{"formula": "Co3Al2Si3O12", "sg": "Ia-3d", "xc": "r²SCAN+U", "volume of the unit cell [Å³]": 1504, "number of atoms in the cell": 160}
{"formula": "Rb3Au7", "sg": "Cmmm", "xc": "r2SCAN", "volume of the unit cell [Å³]": 550.8, "number of atoms in the cell": 20, "volume per atom [Å³]": 27.54}
{"formula": "La3Pt2NiSn3", "sg": "P-62m", "xc": "PET-OMat-S (machine-learned potential)", "volume of the unit cell (Z = 1) [Å³]": 212.4, "volume per atom [Å³]": 23.59}
{"formula": "Co3MnSe4", "sg": "P-43m", "xc": "r2SCAN", "volume of the unit cell (Z = 1) [Å³]": 171.5}
{"formula": "SrSc2FeO6", "sg": "R-3", "xc": "PET-OMat-S (machine-learned potential)", "volume of the unit cell (hexagonal axes) [Å³]": 404.9, "number of formula units Z": 3, "volume per atom [Å³]": 13.50}
{"formula": "AlPSe4", "sg": "I-4", "xc": "PBEsol", "volume of the unit cell (Z = 2) [Å³]": 304.2}
{"formula": "Ba3Sc2HfO9", "sg": "P-3m1", "xc": "r2SCAN", "volume of the unit cell [Å³]": 219.3, "number of formula units Z": 1, "volume per atom [Å³]": 14.62}
{"formula": "ScTi2N3", "sg": "P-3m1", "xc": "r2SCAN", "volume of the unit cell (12 atoms) [Å³]": 120.5}
{"formula": "TiMnIrZn", "sg": "F-43m", "xc": "r2SCAN", "volume of the unit cell [Å³]": 229.6, "number of formula units Z": 4, "volume per atom [Å³]": 14.35}
{"formula": "FePdSb6", "sg": "C2/m", "xc": "r2SCAN", "volume of the unit cell (Z = 4) [Å³]": 790.1, "volume per atom [Å³]": 24.69}
{"formula": "LaAsS", "sg": "Pnma", "xc": "r²SCAN+rVV10", "volume of the unit cell [Å³]": 284.5, "number of atoms in the cell": 12, "volume per atom [Å³]": 23.71}
{"formula": "Sn3PtS7Te", "sg": "R3m", "xc": "r2SCAN", "volume of the unit cell (hexagonal axes, Z = 3) [Å³]": 880.1}